First-principles data

## CaNiCuSi2 [I-4m2], neutral Ca vacancy, 25-atom cell
r2SCAN meta-GGA results
D(E) averaged from about 0.4 eV below to about 0.4 eV above EF: 0.484 states/eV per atom

## In7 Rh4 Y3 [P-1, #2], neutral Rh(In) (site 2 of 4), 28-atom simulation cell
HISS results
D(E) averaged from about 0.4 eV below to about 0.4 eV above EF: 0.435 states/eV per atom

## Y6BiSe5 [C2/m], neutral N interstitial, 36-atom cell
DFT-LDA results
D(E) averaged from about 0.4 eV below to about 0.4 eV above EF: 0.417 states/eV per atom

## Ag4Cu5 [Cm], Pd substituting for Cu (site 2 of 5), 1 in 20
r2SCAN meta-GGA results
D(E) averaged from about 0.4 eV below to about 0.4 eV above EF: 0.286 states/eV per atom

## Ge6 Si1 Sn5 [P3m1, #156], biaxial ε∥ = -2%, (0001) plane
r2SCAN meta-GGA results
D(E) averaged from about 0.4 eV below to about 0.4 eV above EF: 0.065 states/eV per atom
ΔE vs. the undeformed cell: 10.23 meV/atom
mean in-plane stress σ∥ (positive = tensile): -2.935 GPa

## As1 Cu3 S4 [Pmc21, #26]
r2SCAN meta-GGA results
D(E) averaged from about 0.4 eV below to about 0.4 eV above EF: 0.628 states/eV per atom
energy relative to the Pmn21 ordering: 70.90 meV/atom

## Ba5 Ga5 Sn1 [P-6m2, #187], Si(Ga) (3-fold site), 1 in every 20 substituted
HSE03 results
D(E) averaged from about 0.4 eV below to about 0.4 eV above EF: 0.299 states/eV per atom

## ordered Mo1.5W1.5Ge [R32, #155], (1+1) SL
DFT (PBEsol) results
D(E) averaged from about 0.4 eV below to about 0.4 eV above EF: 0.475 states/eV per atom

## Al1 Cu1 Pt2 [Pmmm, #47]
DFT (PBEsol) results
D(E) averaged from about 0.4 eV below to about 0.4 eV above EF: 0.250 states/eV per atom

## As1 Mo1 [P-6m2, #187]
HISS results
D(E) averaged from about 0.4 eV below to about 0.4 eV above EF: 0.313 states/eV per atom
largest normal-mode wavenumber at the simulation cell's Brillouin-zone center: 323.0 cm⁻¹

## Hg3PtSn8 [Pm-3m], on the lattice of Zn3PtSn8
DFT (PBEsol) results
remark: doubtful
D(E) averaged from about 0.4 eV below to about 0.4 eV above EF: 0.492 states/eV per atom

## C3 Mo4 [R3m, #160]
DFT-LDA results
remark: doubtful: the average over energy may be far from the value at the Fermi level itself, and can even change the other way
D(E) averaged from about 0.4 eV below to about 0.4 eV above EF: 0.567 states/eV per atom

## Nb5 Ru3 [P4/mmm, #123], neutral V(Ru) (site 2 of 2), 32-atom simulation cell
mBEEF results
D(E) averaged from about 0.4 eV below to about 0.4 eV above EF: 0.957 states/eV per atom

## Ni2 Sc1 Zn10 [P-1, #2], neutral Sc(Ni) (site 2 of 2), 26-atom simulation cell
HSE03 results
D(E) averaged from about 0.4 eV below to about 0.4 eV above EF: 0.334 states/eV per atom

## D019 Fe3Ga, Cr(Fe), 1 in every 18 substituted
r2SCAN meta-GGA results
remark: doubtful
D(E) averaged from about 0.4 eV below to about 0.4 eV above EF: 0.605 states/eV per atom
spin polarisation of the electronic states near the Fermi level: -38.27 %
total spin moment per cell: 39.44 μ_B
maximum local spin moment: 3.123 μ_B

## ordered Ni5Sn0.5Ge0.5 [C2/m, #12]
PBEsol+SOC results
D(E) averaged from about 0.4 eV below to about 0.4 eV above EF: 1.324 states/eV per atom
maximum local spin moment: 0.193 μ_B
maximum absolute local orbital moment: 0.017 μ_B

## Nb1 Re1 S4 [P-1, #2], Bi(Nb), 1 in every 6 substituted
rev-vdW-DF2 results
D(E) averaged from about 0.4 eV below to about 0.4 eV above EF: 0.333 states/eV per atom

## B3 C3 W4 [C2/m, #12], (2+2) SL
DFT (PBEsol) results
D(E) averaged from about 0.4 eV below to about 0.4 eV above EF: 0.331 states/eV per atom

## C14H14N4Se6 [P-1, #2]
r2SCAN+D3(BJ) results
D(E) averaged from about 0.4 eV below to about 0.4 eV above EF: 0.129 states/eV per atom

## Co5 Ir1 Ti6 [Immm, #71], ε_[010] = -1%, uniaxial
HSE06 hybrid DFT results
D(E) averaged from about 0.4 eV below to about 0.4 eV above EF: 0.383 states/eV per atom
spin polarisation of the electronic states near the Fermi level: 57.84 %
maximum local spin moment: 1.804 μ_B
ΔE vs. the undeformed cell: 0.964 meV/atom
longitudinal stress in uniaxial tension (+) or compression (−): -2.298 GPa

## Cu2HgSnS2Te2 [Fmm2]
r2SCAN meta-GGA results
D(E) averaged from about 0.4 eV below to about 0.4 eV above EF: 0.160 states/eV per atom
largest normal-mode wavenumber at the simulation cell's Brillouin-zone center: 290.3 cm⁻¹

## Ge1 Mo1 Si1 Ta1 V2 [Pm, #6], using the ZrTaV2GeSi cell parameters
r2SCAN meta-GGA results
D(E) averaged from about 0.4 eV below to about 0.4 eV above EF: 0.658 states/eV per atom

## Ag3 Al1 Sn4 Sr2 [P-4m2, #115], neutral V(Sn) (site 3 of 3), 30-atom simulation cell
r2SCAN meta-GGA results
D(E) averaged from about 0.4 eV below to about 0.4 eV above EF: 0.261 states/eV per atom

## Al1 In1 N1 Ti2 [P2/m, #10], (1+1) SL
mBEEF results
D(E) averaged from about 0.4 eV below to about 0.4 eV above EF: 0.481 states/eV per atom

## Ge1 Pd1 Pt1 [P63mc, #186]
r2SCAN+D3(BJ) results
D(E) averaged from about 0.4 eV below to about 0.4 eV above EF: 0.319 states/eV per atom

## Cd1 Ni4 Pr1 [F-43m, #216]
r2SCAN meta-GGA results
D(E) averaged from about 0.4 eV below to about 0.4 eV above EF: 1.168 states/eV per atom
spin polarisation of the electronic states near the Fermi level: 68.35 %
maximum local spin moment: 1.934 μ_B

## Ge1 Ti1 V1 [I4/mmm, #139], neutral N(i), 30-atom simulation cell
HSE06 hybrid DFT results
D(E) averaged from about 0.4 eV below to about 0.4 eV above EF: 0.356 states/eV per atom

## Co2 Ni5 Pd1 [Pbam, #55]
r2SCAN meta-GGA results
D(E) averaged from about 0.4 eV below to about 0.4 eV above EF: 1.088 states/eV per atom
spin polarisation of the electronic states near the Fermi level: -75.38 %
maximum local spin moment: 2.119 μ_B

## Mo1 Se3 Te1 Zr1 [P3m1, #156], S(Se) (site 3 of 3), 1 in every 12 substituted
rVV10 results
D(E) averaged from about 0.4 eV below to about 0.4 eV above EF: 0.468 states/eV per atom

## Fe3Al4 [C2/m], Au substituting for Fe (next to 8 Al and 4 Fe), 11.1% Au
r2SCAN meta-GGA results
D(E) averaged from about 0.4 eV below to about 0.4 eV above EF: 0.377 states/eV per atom
spin polarisation of the electronic states near the Fermi level: -35.47 %
total spin moment per cell: 15.22 μ_B
maximum local spin moment: 2.229 μ_B

## Co2 Nb3 W1 [P4/mmm, #123]
HSE06 hybrid DFT results
D(E) averaged from about 0.4 eV below to about 0.4 eV above EF: 0.443 states/eV per atom
spin polarisation of the electronic states near the Fermi level: 30.70 %
maximum local spin moment: 1.902 μ_B

## Co1 Ni2 Pt1 [F222, #22]
HSE06 hybrid DFT results
D(E) averaged from about 0.4 eV below to about 0.4 eV above EF: 0.322 states/eV per atom
spin polarisation of the electronic states near the Fermi level: -41.20 %
maximum local spin moment: 2.331 μ_B